Crystal & Symmetry & Method & Result \\
\hline
HgAg$_2$SiSe$_3$S & Pmn2$_1$ & r2SCAN & clamped-ion permittivity ε$_∞$ computed with the r2SCAN functional 7.78 \\
CaRuO3 & R-3c & r2SCAN & E$_f$ -2.05 eV per atom \\